Calculated properties

Hf3SSe2Te3 (P3m1) by OFR2 -> mean density of states in a window of roughly ±0.2 eV centred on EF 0.190 states/eV per atom